Calculated properties

BaCuGa<sub>2</sub> (R-3m) | PBEsol | volume of the unit cell (hexagonal axes) 275.8 Å³ | number of formula units Z 3
Sc<sub>4</sub>MgRu<sub>6</sub>As<sub>6</sub> (Im-3m) | r2SCAN | volume of the unit cell (Z = 2) 554.2 Å³ | volume per atom 16.30 Å³
Tl3DySc2S6 (C2/m) | r2SCAN | volume of the unit cell 581.5 Å³ | number of atoms in the cell 24
CaIn<sub>2</sub>PbI<sub>5</sub>Br (P1) | HSE06 | volume of the unit cell (10 atoms) 443.4 Å³ | volume per atom 44.34 Å³
Sr<sub>2</sub>RuO<sub>2</sub>S<sub>2</sub> (I4/mmm) | PBEsol | volume of the unit cell 238.1 Å³ | number of atoms in the cell 14
CuPt-ordered InGaP<sub>2</sub> | PBE+D3 | volume of the unit cell (hexagonal axes) 279.9 Å³ | number of formula units Z 3 | volume per atom 23.33 Å³
Lu3Mg3RhPd2 (P-62m) | PBE | volume of the unit cell (Z = 1) 186.7 Å³
Sb<sub>5</sub>Te<sub>4</sub> (C2/m) | r2SCAN | volume of the unit cell (Z = 4) 1221 Å³
MoAl<sub>2</sub>B<sub>2</sub> (Imm2) | MACE-MPA-0 (machine-learned potential) | volume of the unit cell 122.9 Å³ | number of atoms in the cell 10
NaSrAs (F-43m) | PBEsol | volume of the unit cell (Z = 4) 364.0 Å³
Mo<sub>2</sub>GaC MAX phase (P6<sub>3</sub>/mmc) | MS0 | volume of the unit cell (Z = 2) 105.2 Å³ | volume per atom 13.15 Å³
Mg<sub>2</sub>V<sub>3</sub>O<sub>8</sub> (C2/m) | PBEsol | volume of the unit cell (26 atoms) 264.3 Å³
NpCo2Si2 (I4/mmm) | LDA | volume of the unit cell (Z = 2) 136.7 Å³ | volume per atom 13.67 Å³
Hg<sub>2</sub>ZnSeTe<sub>2</sub> (P3m1) | r2SCAN | volume of the unit cell (6 atoms) 187.2 Å³
In<sub>2</sub>Ga<sub>2</sub>AlP<sub>4</sub>Sb (Pm) | MACE-MPA-0+D3(BJ) (machine-learned potential) | volume of the unit cell 477.1 Å³ | number of formula units Z 2
Nd2Ti2O7 (P21) | r²SCAN+U | volume of the unit cell 546.9 Å³ | number of atoms in the cell 44
K4NiP2S8 (P-1) | HSE06 | volume of the unit cell (Z = 1) 406.7 Å³ | volume per atom 27.11 Å³
VNiAl (Cmcm) | r2SCAN | volume of the unit cell (Z = 4) 149.5 Å³
MnFeCo<sub>6</sub> (P4/mmm) | PET-OMat-S (machine-learned potential) | volume of the unit cell (Z = 1) 87.69 Å³
Cs<sub>3</sub>GdO<sub>3</sub> (P-1) | r2SCAN | volume of the unit cell 383.5 Å³ | number of atoms in the cell 14
Ag<sub>3</sub>Sb (I4<sub>1</sub>/amd) | r2SCAN | volume of the unit cell (32 atoms) 640.0 Å³ | volume per atom 20.00 Å³
VB<sub>3</sub> (R-3m) | PBEsol | volume of the unit cell (hexagonal axes, 24 atoms) 184.0 Å³
InGa<sub>5</sub>As<sub>6</sub> (P3m1) | GFN1-xTB (tight binding) | volume of the unit cell (12 atoms) 290.2 Å³
Ba2PdPaO6 (P4/mmm) | r2SCAN | volume of the unit cell (Z = 1) 155.6 Å³ | volume per atom 15.56 Å³